{"formula": "intermetallic DyPtSn", "sg": "P-62m, #189", "xc": "r²SCAN", "EFG tensor eigenvalue Vzz for Sn [×10²¹ V/m²]": 7.96, "(Vxx − Vyy)/Vzz at the Sn site": 0.54}
{"formula": "gallium aluminum vanadium fluoride (GaAlVF6)", "sg": "P312, #149", "xc": "r2SCAN+U", "EFG tensor eigenvalue Vzz for Ga [×10²¹ V/m²]": -1.11, "(Vxx − Vyy)/Vzz at the Ga site": 0.00, "modulus of the gallium nuclear quadrupole coupling e²Qq/h [MHz]": 4.58, "highest-frequency Ga NQR line [MHz]": 2.29, "EFG tensor eigenvalue Vzz for Al [×10²¹ V/m²]": 0.34, "(Vxx − Vyy)/Vzz at the Al site": 0.00}
{"formula": "CuSbTe", "sg": "C2/m, #12", "xc": "r2SCAN+rVV10", "EFG tensor eigenvalue Vzz for Cu [×10²¹ V/m²]": 6.79, "(Vxx − Vyy)/Vzz at the Cu site": 0.48, "modulus of the copper nuclear quadrupole coupling e²Qq/h [MHz]": 36.1, "highest-frequency Cu NQR line [MHz]": 18.8, "EFG tensor eigenvalue Vzz for Sb [×10²¹ V/m²]": -19.4, "(Vxx − Vyy)/Vzz at the Sb site": 0.97}
{"formula": "hafnium titanium antimonide (HfTiSb)", "sg": "P4/nmm, #129", "xc": "r²SCAN", "EFG tensor eigenvalue Vzz for Hf [×10²¹ V/m²]": -12.6, "(Vxx − Vyy)/Vzz at the Hf site": 0.00, "modulus of the hafnium nuclear quadrupole coupling e²Qq/h [MHz]": 1025, "highest-frequency Hf NQR line [MHz]": 220, "EFG tensor eigenvalue Vzz for Ti [×10²¹ V/m²]": 2.17, "(Vxx − Vyy)/Vzz at the Ti site": 0.00}
{"formula": "intermetallic YGa2Sn2", "sg": "Cmcm, #63", "xc": "r²SCAN", "EFG tensor eigenvalue Vzz for Y [×10²¹ V/m²]": -2.34, "(Vxx − Vyy)/Vzz at the Y site": 0.35}
{"formula": "intermetallic Ta2Rh9Cu", "sg": "P4/mmm, #123", "xc": "r²SCAN", "EFG tensor eigenvalue Vzz for Ta [×10²¹ V/m²]": -2.24, "(Vxx − Vyy)/Vzz at the Ta site": 0.00, "modulus of the tantalum nuclear quadrupole coupling e²Qq/h [MHz]": 172, "highest-frequency Ta NQR line [MHz]": 36.8, "EFG tensor eigenvalue Vzz for Cu [×10²¹ V/m²]": 0.64, "(Vxx − Vyy)/Vzz at the Cu site": 0.00}
{"formula": "LaGaOS2", "sg": "Pbcm", "xc": "r²SCAN", "EFG tensor eigenvalue Vzz for La [×10²¹ V/m²]": -10.2, "(Vxx − Vyy)/Vzz at the La site": 0.31, "modulus of the lanthanum nuclear quadrupole coupling e²Qq/h [MHz]": 50.6, "highest-frequency La NQR line [MHz]": 10.7, "EFG tensor eigenvalue Vzz for Ga [×10²¹ V/m²]": -4.77, "(Vxx − Vyy)/Vzz at the Ga site": 0.99}
{"formula": "zirconium tin sulfide (ZrSnS2)", "sg": "R-3m, #166", "xc": "r²SCAN", "EFG tensor eigenvalue Vzz for Zr [×10²¹ V/m²]": -3.89, "(Vxx − Vyy)/Vzz at the Zr site": 0.00, "modulus of the zirconium nuclear quadrupole coupling e²Qq/h [MHz]": 16.6, "highest-frequency Zr NQR line [MHz]": 4.97, "EFG tensor eigenvalue Vzz for Sn [×10²¹ V/m²]": 16.4, "(Vxx − Vyy)/Vzz at the Sn site": 0.00}